Computed values

Crystal	Symmetry	Theory	Remark	Result
ScTe4	P4/mcc	MACE-MPA-0 (machine-learned potential)	-	cell volume 330.5 Å³; number of formula units Z 2; volume per atom 33.05 Å³
KNbTe2	P63/mmc	r²SCAN	-	cell volume 227.0 Å³; number of atoms in the cell 8
trigonal BiInCl6	P312	HSE06+D3	-	cell volume 243.9 Å³; number of formula units Z 1
hexagonal NiRuPd2Ge2	P-6m2	GGA-PBEsol	-	cell volume (6 atoms) 81.97 Å³
SnGe2SSe2	P3m1	optB88-vdW	-	cell volume (Z = 2) 303.1 Å³
hexagonal InZr2N	P6_3/mmc	MACE-MPA-0 (machine-learned potential)	-	cell volume 140.4 Å³; number of formula units Z 2
CaGeP2O8	C2/m	MACE-MPA-0 (machine-learned potential)	-	cell volume 291.9 Å³; number of atoms in the cell 24; volume per atom 12.16 Å³
rhombohedral In3PdK3O8	R-3m	r²SCAN	-	cell volume (hexagonal axes, Z = 3) 671.9 Å³
MgCdS2	Cm	GGA-PBEsol	-	cell volume 377.3 Å³; number of formula units Z 4
tetragonal CuK3O2	P4_12_12	r²SCAN	-	cell volume 491.3 Å³; number of atoms in the cell 24; volume per atom 20.47 Å³
orthorhombic AlBAsSb	Pmm2	PET-MAD-S 1.6 (machine-learned potential)	-	cell volume (4 atoms) 82.46 Å³; volume per atom 20.62 Å³
tetragonal ScYGe	I4/mmm	PET-OMat-S (machine-learned potential)	-	cell volume 281.1 Å³; number of formula units Z 4; volume per atom 23.43 Å³
orthorhombic MoW	Cmmm	PET-OMAD-S (machine-learned potential)	-	cell volume 62.12 Å³; number of formula units Z 2
tetragonal SrCs2Br2Cl2	I4/mmm	r²SCAN+rVV10	-	cell volume (14 atoms) 562.7 Å³; volume per atom 40.19 Å³
tetragonal Al3AgIn4	P4/mmm	r²SCAN+SOC	-	cell volume 167.3 Å³; number of formula units Z 1
rhombohedral CrV2TiC4	R3m	r²SCAN	doubtful: a missing or small moment may come from starting with too little spin, or none	cell volume (hexagonal axes) 217.2 Å³; number of formula units Z 3; volume per atom 9.051 Å³
rhombohedral Al5Ga2P4Sb3	R3m	GGA-PBEsol	-	cell volume (hexagonal axes, Z = 3) 1001 Å³; volume per atom 23.83 Å³
cubic CdNa3	Fm-3m	GGA-PBEsol	-	cell volume 454.4 Å³; number of formula units Z 4
Li2Ti3Ag5	P4/nmm	GGA-PBEsol	-	cell volume (Z = 2) 333.6 Å³
Y5Pb3	P63/mcm	SCAN	-	cell volume (16 atoms) 465.9 Å³
tetragonal La2NAs	P4/nmm	r²SCAN	-	cell volume 199.7 Å³; number of formula units Z 2
monoclinic Au2Te2Se	C2/m	optB88-vdW	-	cell volume 249.2 Å³; number of formula units Z 2; volume per atom 24.92 Å³
triclinic BiAs2S4	P1	r²SCAN+rVV10	-	cell volume (14 atoms) 345.1 Å³
La2Ir4ZnSn3	P-4m2	r²SCAN	-	cell volume (Z = 1) 212.1 Å³; volume per atom 21.21 Å³